Calculated properties

| formula | space group | method | result |
|---|---|---|---|
| cubic Sm3Au3Bi4 | I-43d | DFT-r2SCAN | cell volume (40 atoms) 1061 Å³ |
| monoclinic TiSi2O6 | C2 | DFT-r2SCAN | unit-cell volume 257.6 Å³; number of atoms in the cell 18 |
| monoclinic ordered Sr0.5Ca0.5N2 | C2 | DFT-r2SCAN | unit-cell volume 169.8 Å³; number of atoms in the cell 12 |
| hexagonal SrBiF5 | P63/mmc | DFT-PBE | volume of the conventional unit cell (Z = 2) 208.3 Å³ |
| rhombohedral UHf4N5 | R-3m | DFT-r2SCAN | volume of the conventional unit cell (hexagonal axes) 365.4 Å³; number of atoms in the cell 30 |
| orthorhombic MgZn2S3 | Imm2 | DFT-PBEsol | cell volume (Z = 2) 243.8 Å³ |
| tetragonal K4Mn3F11 | P4mm | r2SCAN+U | unit cell volume 287.3 Å³; number of atoms in the cell 18; volume per atom 15.96 Å³ |
| tetragonal Ba2Hg | I4/mmm | r2SCAN+rVV10 | unit cell volume 265.5 Å³; number of atoms in the cell 6 |
| cubic GeC7 | P-43m | PET-OMAD-S (machine-learned potential) | cell volume V 56.55 Å³; number of formula units Z 1 |
| orthorhombic RbMg3ZnPAs2 | Pmm2 | DFT-r2SCAN | cell volume V 195.2 Å³; number of atoms in the cell 8; volume per atom 24.40 Å³ |
| trigonal Ti3VGa2N2 | P3m1 | DFT-r2SCAN | cell volume V (Z = 1) 100.8 Å³ |
| trigonal InGaAs2 | P3m1 | DFT-PBEsol | volume of the conventional unit cell 101.6 Å³; number of formula units Z 1 |
| monoclinic SrYAuS3 | C2/m | vdW-DF3-opt2 | unit cell volume (24 atoms) 545.1 Å³ |
| monoclinic H3PO4 | P21/c | revPBE+D3 | volume of the conventional unit cell 322.9 Å³; number of atoms in the cell 32 |
| willemite-type Zn2GeO4 | - | vdW-DF2 | cell volume V (hexagonal axes, 126 atoms) 1830 Å³; volume per atom 14.52 Å³ |
| 1T-Lu2CCl2 | - | rev-vdW-DF2 | cell volume V (Z = 1) 100.6 Å³ |